[r2SCAN] Tl2ReBr6 (Fm-3m): max. atomic moment = 1.95 Bohr magnetons, saturation magnetisation μ_0M_s = 0.00 T, energy advantage of parallel spin alignment over the best alternative arrangement = -19 meV per magnetic atom
[rSCAN] cubic zinc selenide, ε_[001] = -1%, uniaxial: harmonic mean of the directional hole effective masses = 0.278 m₀, elastic strain energy = 0.378 meV per atom, longitudinal stress in uniaxial tension (+) or compression (−) = -0.514 GPa [measured: unstrained ZnSe (F-43m): hole mass 0.6 m_e (density-of-states)]
[PBE] tetragonal SrAgNiAs2 (I-4m2), neutral arsenic-on-silver antisite (As_Ag), (001)-oriented, in-plane biaxial strain of +2%, supercell size 25 atoms: mean density of states in a window of roughly ±0.4 eV centred on EF = 0.430 states/eV per atom
[PET-OMAD, quasi-harmonic to first order (on a structure that the potential relaxed and DFT didn't)] cubic TiTa2Re (Fm-3m): direction-averaged linear CTE at 300 K (MLIP) = 6.6 ppm/K, mean αL (ML potential, 300–1000 K) = 6.8 ppm/K, Grüneisen parameter γ at 300 K (MLIP) = 1.60, linear thermal expansion coefficient along the a axis at 300 K from a machine-learning potential = 6.6 ppm/K, linear thermal expansion coefficient along the b axis at 300 K from a machine-learned potential = 6.6 ppm/K, linear thermal expansion coefficient αc at 300 K calculated with a machine learning interatomic potential = 6.6 ppm/K